| Crystal | Space group | Functional | Unit cell volume (8 atoms) [Å³] |
|---|---|---|---|
| BaMnSbF | P4/nmm | r2SCAN+rVV10 | 193.4 |